Calculated properties

PaCu5 (space group F-43m)
functional: DFT-r2SCAN
formation enthalpy: -0.06 eV/atom

PtTiF7 (space group P1)
functional: r2SCAN+rVV10
formation enthalpy: -2.60 eV/atom

Ca5Bi2As2 (space group Cmce)
functional: r2SCAN+rVV10
formation enthalpy: -1.16 eV/atom

CaPtZn11 (space group C2/m)
functional: DFT-r2SCAN
formation enthalpy: -0.26 eV/atom

YMgAuZn (space group F-43m)
functional: DFT-r2SCAN
formation enthalpy: -0.59 eV/atom

C4H5AgN4S2 (space group P-1)
functional: r2SCAN+rVV10
formation enthalpy: 0.01 eV/atom

CuMg2F6 (space group P42/mnm)
functional: r2SCAN+U
formation enthalpy: -3.18 eV/atom

ordered Cd0.25Hg0.25Zn0.5Se (space group Amm2)
functional: DFT-r2SCAN
formation enthalpy: -0.66 eV/atom

Y4ZnSe3 (space group I4/mmm)
functional: DFT-r2SCAN
formation enthalpy: -1.64 eV/atom

SrZnS2O8 (space group P-3m1)
functional: DFT-r2SCAN
formation enthalpy: -1.97 eV/atom

TaS2Br2 (space group P-1)
functional: r2SCAN+rVV10
formation enthalpy: -0.94 eV/atom

Sr2RuRhSi2 (space group P-4m2)
functional: DFT-r2SCAN
formation enthalpy: -0.76 eV/atom

LaHBrI (space group R3m)
functional: PET-MAD-S 1.6+D3(BJ) (machine-learned potential)
formation enthalpy: -1.84 eV/atom

Sc5Mg2RuRh2 (space group P4/mbm)
functional: DFT-r2SCAN
formation enthalpy: -0.52 eV/atom

KMgSb (space group P4/nmm)
functional: r2SCAN+rVV10
formation enthalpy: -0.74 eV/atom

InGa5As6 (space group P31m)
functional: optB88-vdW
remark: doubtful: it includes the strain energy of another functional's geometry
formation enthalpy: -0.29 eV/atom